triclinic CuGd3O6 [P-1, no. 2], temperature: 300 by r2SCAN+U (remark: without scattering by spins) => phonon thermal conductivity κph in the direction where it is highest, from the Boltzmann equation with r2SCAN+U at 300 K 3.92 W/m-K, average κL at 300 K without isotope scattering (r2SCAN+U, phonon BTE) 3.57 W/m-K, lattice thermal conductivity along the a axis at 300 K from the Boltzmann transport equation with r2SCAN+U 3.80 W/m-K, κ_lat,b (300 K, BTE, r²SCAN+U) 3.82 W/m-K, lattice thermal conductivity along the c axis at 300 K (BTE, r2SCAN+U) 3.15 W/m-K